{"compound": "niobium monoxide (NbO)", "space_group": "Pm-3m, no. 221", "system": "+2% (110) biaxial strain", "observed": "unstrained NbO (ordered defect NaCl, Pm-3m): Sommerfeld coefficient 2.48 mJ/(mol K²)", "method": "PBEsol+DMFT", "electronic specific heat coefficient [mJ/(mol K²)]": 2.932}
{"compound": "Mo3Si4", "space_group": "I4/mmm", "method": "PBEsol+DMFT", "electronic specific heat coefficient [mJ/(mol K²)]": 4.207}
{"compound": "SrMoS3", "space_group": "Pm-3m", "system": "at 6 GPa", "method": "PBEsol+DMFT", "electronic specific heat coefficient [mJ/(mol K²)]": 7.190}
{"compound": "TaNbVWTe8", "space_group": "Cm, no. 8", "system": "+1.5% (100) biaxial strain", "method": "PBEsol+DMFT", "electronic specific heat coefficient [mJ/(mol K²)]": 38.33}